Computed values

Ge2Si (space group Pm, No. 6) | DFT (PBE) | unit cell volume (12 atoms): 272.1 Å³
KTaO3 (space group Cmmm) | DFT (r2SCAN) | unit cell volume (20 atoms): 267.3 Å³
AgAl5Se4S4 (space group F-43m, No. 216) | hybrid DFT (HSE06) | unit-cell volume: 1128 Å³ | number of atoms in the cell: 56
CsRbZnO2 (cesium rubidium zinc oxide) (space group Ima2, No. 46) | DFT (r2SCAN) | unit cell volume (20 atoms): 414.4 Å³
RhAu3Sb2 (rhodium gold antimonide) (space group P2_1/c, No. 14) | r2SCAN+rVV10 | unit cell volume: 1422 Å³ | number of formula units Z: 12 | volume per atom: 19.75 Å³
Rh-Cu-Al compound Rh3CuAl2 (space group P3m1, No. 156) | DFT (PBEsol) | unit-cell volume (6 atoms): 80.38 Å³ | volume per atom: 13.40 Å³
CdZnSeTe (space group R3m, No. 160) | DFT (PBE) | unit-cell volume (hexagonal axes): 282.4 Å³ | number of formula units Z: 3 | volume per atom: 23.53 Å³
SrSO3 (space group P2_1/m, No. 11) | DFT (LDA) | cell volume V: 130.7 Å³ | number of formula units Z: 2
ZrNbVN (zirconium niobium vanadium nitride) (space group P4mm, No. 99) | DFT (PBEsol) | unit cell volume: 110.8 Å³ | number of formula units Z: 2 | volume per atom: 13.86 Å³
LaGd2FeC (lanthanum gadolinium iron carbide) (space group Pnma, No. 62) | DFT (PBE) | volume of the unit cell (Z = 4): 445.6 Å³
Fe-Ga compound FeGa3 (space group P4_2/mnm, No. 136) | DFT (PBEsol) | volume of the unit cell (Z = 4): 246.9 Å³
SbAs (space group C2/m, No. 12) | SevenNet-l3i5 (machine-learned potential) | unit-cell volume: 221.5 Å³ | number of atoms in the cell: 8
C42H24N16S2 (space group P-1, No. 2) | r2SCAN+rVV10 | cell volume (Z = 1): 921.6 Å³
TiAg2Au (space group I4/mmm) | HSEsol | volume of the conventional unit cell (8 atoms): 132.4 Å³
Ta5P6 (tantalum phosphide) (space group P6_3/mcm, No. 193) | PET-OMat-S (machine-learned potential) | volume of the unit cell: 368.6 Å³ | number of formula units Z: 2
PdInSb (palladium indium antimonide) (space group Aem2, No. 39) | DFT (r2SCAN) | unit-cell volume (Z = 8): 523.7 Å³ | volume per atom: 21.82 Å³